First-principles data

WMoGeSi<sub>3</sub> (Cm, No. 8) by hybrid DFT (HSE06) -> unit cell volume 164.3 Å³, number of atoms in the cell 12
In<sub>2</sub>AlAs<sub>3</sub> (Cm, No. 8) by DFT (r2SCAN) (remark: doubtful) -> unit-cell volume (12 atoms) 266.8 Å³, volume per atom 22.24 Å³
Zn<sub>3</sub>GeS<sub>4</sub> (Pmm2, No. 25) by hybrid DFT (HSE06) -> unit cell volume (Z = 1) 174.7 Å³
Ca<sub>2</sub>RhAg (Fm-3m, No. 225) by DFT (r2SCAN) -> unit cell volume 350.7 Å³, number of atoms in the cell 16
Mg<sub>2</sub>VN<sub>3</sub> (Cmc2<sub>1</sub>, No. 36) by DFT (r2SCAN) -> cell volume V (Z = 4) 287.8 Å³
Ga2NP (P3m1) by MACE-MPA-0 (machine-learned potential) -> volume of the conventional unit cell 64.40 Å³, number of formula units Z 1
Sc<sub>4</sub>RuAg<sub>2</sub>Ga (R-3m, No. 166) by SevenNet-0 (machine-learned potential) -> volume of the conventional unit cell (hexagonal axes, 24 atoms) 458.1 Å³
Ba<sub>2</sub>SrWO<sub>6</sub> (Fm-3m, No. 225) by DFT (r2SCAN) -> unit cell volume (40 atoms) 638.4 Å³
YTiO<sub>3</sub> (R-3c, No. 167) by SevenNet-l3i5 (machine-learned potential) -> cell volume (hexagonal axes, Z = 6) 353.2 Å³, volume per atom 11.77 Å³
Ca<sub>3</sub>SnO<sub>4</sub> (P2<sub>1</sub>/m, No. 11) by DFT (r2SCAN) -> unit cell volume 239.5 Å³, number of atoms in the cell 16, volume per atom 14.97 Å³
AgReO4 (I41cd) by DFT (r2SCAN) -> cell volume (Z = 16) 1606 Å³, volume per atom 16.73 Å³
MgPtAu<sub>2</sub>O<sub>4</sub> (C2/m, No. 12) by hybrid DFT (HSE06) -> unit-cell volume 204.2 Å³, number of formula units Z 2
HgZn<sub>2</sub>Te<sub>3</sub> (P3m1, No. 156) by PET-OMat-S (machine-learned potential) -> unit-cell volume (Z = 1) 191.5 Å³, volume per atom 31.91 Å³
ScTi<sub>7</sub>As<sub>8</sub> (Cm, No. 8) by DFT (PBEsol) -> conventional cell volume 549.7 Å³, number of formula units Z 2, volume per atom 17.18 Å³
Mg<sub>3</sub>Hg<sub>2</sub>Te<sub>5</sub> (I-4m2, No. 119) by DFT (r2SCAN) -> volume of the conventional unit cell 689.0 Å³, number of formula units Z 2
MgAl2O4 (P21/c) by DFT (r2SCAN) -> unit cell volume 653.0 Å³, number of atoms in the cell 56